r2SCAN gives Zr3RhPt2ZnAl2 (Amm2) an avg. Im ε_inter for λ from 800 to 2500 nm of 28.
r2SCAN+rVV10 gives Na2Tl3Br5 (C2/m) an EFG Vzz (Na) of -0.27 ×10²¹ V/m², an EFG asymmetry parameter η at the Na site of 0.76, a Na quadrupolar coupling magnitude of 0.673 MHz and a position of the highest-frequency peak in the sodium NQR spectrum of 0.368 MHz.
HSE06 predicts that inverse spinel magnesium ferrite (Imma) (on the r2SCAN+U structure) has a calculated Eg of 2.72 eV.
r2SCAN with HSE06 band edges predicts that a titanium monovacancy in tetragonal BST50 (I4mm) (in the growth that favours it most) (remark: By its imaginary polar vibration the perfect crystal would distort at 0 K, and these numbers are for the undistorted form) has a defect formation energy with EF halfway between the VBM and CBM of 2.49 eV.
optPBE-vdW predicts that CdNi5 (Cmmm) has a net spin moment of 0.31 Bohr magnetons per atom.
rMS-RPBEl gives hexagonal Ta2GaC (P6_3/mmc) (at 15 GPa) a density of states within about 0.2 eV of the Fermi energy of 0.336 states/eV per atom.
r2SCAN gives orthorhombic PrYbS3 (Cmcm) an absolute local spin moment on Yb with SOC included and the 4f moments of Pr omitted of 0.63 μ_B.
r2SCAN+rVV10 with HSE06 band edges predicts that BaO (100) covered by TaNi2 (001) (remark: this method failed a lab check: a barrier's change between two metals on one substrate) has an electron barrier height of 0.53 eV and a hole barrier height of 2.69 eV.
r2SCAN+rVV10 predicts that monoclinic LiZrCl4 (P2/m) has a m(Zr) of 0.09 μ_B.
r2SCAN+rVV10 gives orthorhombic BiIn2Te3 (Immm) a G-modulus of 18.6 GPa, a Young's modulus E of 48.8 GPa, a Poisson ratio of 0.31, a calculated density of 7.23 g/cm³, a bulk modulus of elasticity of 43.4 GPa and a universal elastic anisotropy index of 2.0.
r2SCAN+rVV10 predicts that rhombohedral CuHf4N3 (R-3m) has a calculated Eg of 0.00 eV.
r2SCAN gives tetragonal Sc4MoAl3 (I4/mmm) a mean net atomic charge of Sc from Bader analysis of 1.35 e, a mean net atomic charge of Mo from Bader analysis of -1.68 e and a mean net atomic charge of Al from Bader analysis of -1.24 e.